Ag6AsAu2 [Immm, #71] was studied in PET-OMAD-S (machine-learned potential), where its volume of the unit cell (18 atoms) equals 304.2 Å³.
Within r²SCAN, Cu6Mg5Zn [Immm, #71] is found to have a volume of the unit cell of 352.3 Å³ and a number of atoms in the cell of 24.
F7SnY [Imm2, #44] was studied in r²SCAN, where its volume of the unit cell (Z = 2) equals 276.7 Å³.
Within r²SCAN+rVV10, BiCe2N [P4/nmm, #129] is found to have a volume of the unit cell of 206.7 Å³, a number of atoms in the cell of 8 and a volume per atom of 25.84 Å³.
Within GGA-PBEsol, BiMg2N4Nb [I-4m2, #119] is found to have a volume of the unit cell (16 atoms) of 191.0 Å³.
S9Sb2Si3 [P63/m, #176] was studied in HSE, where its volume of the unit cell (28 atoms) equals 769.5 Å³.
Within GGA-PBEsol, PdZnAs [F-43m] is found to have a volume of the unit cell of 205.5 Å³ and a number of formula units Z of 4.
NaSbSr [P-62m, #189] was studied in GGA-PBEsol, where its volume of the unit cell (Z = 3) equals 279.6 Å³.
FrI2K2ORb [I4mm, #107] was studied in GGA-PBEsol, where its volume of the unit cell (Z = 2) equals 537.6 Å³ and its volume per atom equals 38.40 Å³.
Al2La3O9Ti [Cmmm, #65] was studied in MACE-MPA-0 (machine-learned potential), where its volume of the unit cell (Z = 2) equals 345.4 Å³.
Within Stillinger-Weber (force field), Zn3SSeTe [P3m1] is found to have a volume of the unit cell (Z = 1) of 143.4 Å³.
copper(II) chloride [Fm-3m, #225] was studied in PBE+D3(BJ), where its volume of the unit cell equals 224.9 Å³ and its number of atoms in the cell equals 12.
Within N12, AlBa [Imma, #74] is found to have a volume of the unit cell of 246.7 Å³ and a number of atoms in the cell of 8.
AgK2LiSe2 [P-4m2, #115] was studied in r²SCAN, where its volume of the unit cell equals 152.1 Å³ and its number of formula units Z equals 1.
Au7AgCuSn3 [Imm2] was studied in GGA-PBEsol, where its volume of the unit cell (Z = 2) equals 431.0 Å³.
Within r²SCAN+D3(BJ)-ATM, Ir3Li3SiSn2Ti3 [Imm2, #44] is found to have a volume of the unit cell (24 atoms) of 349.4 Å³.